DFT results

Formula  Symmetry  System  Method  Remark  Result
TaZn/amorphous Al₂O₃ interface  -  -  r2SCAN with HSE06 band edges  a learned potential made the glass; doubtful  EF − Ev at the interface 4.41 eV
glassy Hf-Sr-O (cation ratio Hf:Sr = 79:21)  -  -  r2SCAN with HSE06's shift  a learned potential made the glass  calculated Tauc band gap 5.476 eV; RI at 633 nm 2.013
SrPb2Br5Cl  Cm  -  r2SCAN  -  lowest zone-centre optic mode frequency (negative when imaginary) 17.18 1/cm; mean electronic dielectric constant ε∞ 3.843; polarization-averaged long-wavelength refractive index 1.960
Y₅PdTe₄  I4/m, no. 87  -  r2SCAN+rVV10  -  worst-axis ρ0λ 49.3 ×10⁻¹⁶ Ω m²; transport spin polarisation -28 %
Ba₃B₂Ti₃O₁₂  P6̄2m, no. 189  -  WC  -  calculated smallest direct gap 2.574 eV
glassy zinc indium tungsten zirconium oxide (Zn₀.₅₈In₀.₁₈W₀.₁₃Zr₀.₁₁O₁.₄₆)  -  -  r2SCAN  a learned potential made the glass  dielectric constant κ (static) 16.657
Pb₂BiTaO₆  C2/m, no. 12  under biaxial strain of -2% in the (100) plane  HSE06@PBE  -  calculated smallest direct gap 3.207 eV
CuPt-ordered InGaAs₂  R3m, no. 160  -  r2SCAN+rVV10  may be too low, without LO-TO splitting  ω_max 269 1/cm